Simulation summary

r2SCAN+rVV10 with HSE06 band edges predicts that Cs2SnCl6(111) [Fm-3m] on a GaSe(0001) [P63/mmc] substrate has a valence offset (film less substrate) of -2.42 eV and a conduction offset (film less substrate) of -0.29 eV.

r2SCAN+SOC predicts that BaLa2S4 (space group Pnma) has a r2SCAN gap with the coupling of 2.22 eV.

DFT (r2SCAN) predicts that MgAg6Al5 (space group Cmmm) has a bulk modulus of 94 GPa.

DFT (r2SCAN) gives La2NiCu3 (space group Pmm2) an elastic constant (C11) of 87.6 GPa, an elastic constant (C12) of 56.0 GPa, an elastic constant (C13) of 56.1 GPa, an elastic constant (C22) of 105 GPa, an elastic constant (C23) of 90.9 GPa and an elastic constant (C33) of 109 GPa.